{"formula": "P6/mmm ScB2(10-11) on P2/c ZnWO4(010)", "xc": "r2SCAN+rVV10", "remark": "this method failed a lab check: work of separation", "work of separation [J/m²]": 1.58}
{"formula": "In (101) grown on Ti₂AlN (0001), coincidence cell 2", "xc": "r2SCAN+rVV10", "work of separation [J/m²]": 2.85, "shortest distance across [Å]": 2.76, "contact potential [eV]": -0.964}
{"formula": "P42/mnm IrO2(101) on Fm-3m Rh(111)", "xc": "r2SCAN+rVV10", "work of separation [J/m²]": 3.13, "shortest distance across [Å]": 1.96, "contact potential [eV]": 0.100}
{"formula": "LaRh (010) grown on ScAuSn (100)", "xc": "r2SCAN+rVV10", "remark": "this method failed a lab check: work of separation", "work of separation [J/m²]": 1.66}
{"formula": "Pm-3m LaPb3(100) on P42/mnm Bi2MgO6(100)", "xc": "r2SCAN+rVV10", "remark": "this method failed a lab check: work of separation", "work of separation [J/m²]": 3.90}
{"formula": "PtSi (100) grown on TiAlN₂ (001) [rock salt (100)]", "xc": "r2SCAN+rVV10", "work of separation [J/m²]": 2.69, "shortest distance across [Å]": 1.89, "contact potential [eV]": 3.47}
{"formula": "Ac₂O₃ (01-11) grown on YCuS₂ (101)", "xc": "r2SCAN+rVV10", "work of separation [J/m²]": 1.23, "shortest distance across [Å]": 2.01, "interface dipole [eV]": -1.44}
{"formula": "InN (10-10) grown on trigonal La₂O₃ (0001)", "xc": "r2SCAN+rVV10", "work of separation [J/m²]": 1.44, "shortest distance across [Å]": 2.14, "interface dipole [eV]": 0.92}
{"formula": "ZrTe₃ (001) grown on CrB₄ (101)", "xc": "r2SCAN+rVV10", "work of separation [J/m²]": 0.83, "shortest distance across [Å]": 2.37, "contact potential [eV]": -0.40}
{"formula": "LaZn₅ (10-10) grown on hexagonal CdS (10-10)", "xc": "r2SCAN+rVV10", "remark": "this method failed a lab check: work of separation", "work of separation [J/m²]": 1.35}
{"formula": "WN (10-10) grown on NbO (100)", "xc": "r2SCAN+rVV10", "work of separation [J/m²]": 5.18, "shortest distance across [Å]": 2.28, "contact potential [eV]": 1.74}
{"formula": "two-layer PtTeSe", "xc": "r2SCAN+rVV10", "remark": "this method failed a lab check: work of separation", "work of separation [J/m²]": 0.384}